Q: What does DFT-r2SCAN give for KLiSnF6 (P-31c)?
A: The energy above the convex hull is 14 meV/atom, the E_coh is 4.19 eV per atom, the mass per unit volume is 3.29 g/cm³ and the ΔH_f (incl. SOC) is -2.973 eV per atom.

Q: What does r2SCAN+rVV10 give for alpha-platinum(IV) oxide (P-3m1, No. 164)?
A: The energy above the convex hull is 69 meV/atom, the E_coh is 4.54 eV per atom, the mass per unit volume is 11.1 g/cm³ and the ΔH_f (incl. SOC) is -0.628 eV per atom.
Experimentally, PtO2 (P-3m1) has a density of 10.2 g/cm³. Experimentally, PtO2 (phase not stated) has a formation enthalpy of -134 kJ/mol (298 K).

Task: estimate the r2SCAN+rVV10 result for Cd₅Se₄S (P3m1, No. 156).
Answer: energy above the convex hull 5 meV/atom, E_coh 2.79 eV per atom and mass per unit volume 5.45 g/cm³

Q: What does r2SCAN+U+rVV10 give for Cs₃Na₃MnCl₈ (R-3m, No. 166)?
A: The energy above the convex hull is 77 meV/atom and the mass per unit volume is 2.94 g/cm³.

Q: What does DFT-r2SCAN give for CuMg₂V₂O₈ (P2₁/c, No. 14)?
A: The energy above the convex hull is 8 meV/atom, the E_coh is 5.49 eV per atom and the mass per unit volume is 3.95 g/cm³.

Q: What does DFT-r2SCAN give for RbBiO₂ (C2/c, No. 15)?
A: The energy above the convex hull is 0.0 meV/atom, the E_coh is 3.64 eV per atom, the mass per unit volume is 6.34 g/cm³ and the ΔH_f (incl. SOC) is -1.376 eV per atom.

Task: estimate the r2SCAN+U result for Li₂YUF₈ (I-4, No. 82).
Answer: energy above the convex hull 35 meV/atom and mass per unit volume 5.33 g/cm³

Task: estimate the DFT-r2SCAN result for Cs₃LaU₂O₉ (P-3m1, No. 164).
Answer: energy above the convex hull 60 meV/atom, E_coh 5.86 eV per atom, mass per unit volume 7.23 g/cm³ and ΔH_f (incl. SOC) -3.061 eV per atom